Calculated properties

Compound	Symmetry	Method	Result
triclinic C13H11N3O	P-1	r2SCAN+rVV10	electron effective mass along a direction 5° from [100] 2.0 mₑ; effective mass of electrons (9° from the normal to the a–c plane) 6.6 mₑ
rhombohedral PbCdB2O6	R-3	DFT-r2SCAN	electron mass m* in the basal (ab) plane 0.44 mₑ; electron effective mass along [001] 1.1 mₑ
monoclinic C4H2O4N2	P21/c	r2SCAN+rVV10	electron effective mass along a direction 4° from [100] 0.89 mₑ; electron effective mass along [010] 4.1 mₑ; me* at 4° from the ab-plane normal 12 mₑ
orthorhombic FeCa3N3	Cmcm	DFT-r2SCAN	electron effective mass along [010] 2.2 mₑ; electron effective mass along a 6.3 mₑ; electron effective mass along [001] 6.8 mₑ
monoclinic TcI3Br	P21/m	r2SCAN+rVV10	electron effective mass along [010] 3.9 mₑ; effective mass of electrons at an angle of 6° to [10−1] 7.4 mₑ; effective mass of electrons at an angle of 7° to [101] 10 mₑ
orthorhombic C5H5ClN4	Cmce	r2SCAN+rVV10	electron effective mass along [001] 2.4 mₑ; electron effective mass along a 2.9 mₑ; electron effective mass along [010] 8.8 mₑ
monoclinic ordered Rb0.5Na1.5CuP	Pm	DFT-r2SCAN	electron effective mass along [010] 0.13 mₑ; me* at 5° from the ab-plane normal 0.44 mₑ; electron effective mass along a direction 5° from [100] 0.74 mₑ
triclinic C10H11BrN3O3Re	P-1	r2SCAN+rVV10	electron effective mass at 20° from the normal to the bc plane 2.7 mₑ; electron effective mass at 4° from the b axis 6.2 mₑ